Computed values

r2SCAN predicts that In<sub>2</sub>Al<sub>2</sub>NAs<sub>3</sub> [Pmm2] (uniaxially strained by -1% along [001]) has a longest distance from Al to its first shell of neighbours of 1.901 Å and a mean transverse strain of 0.355 %.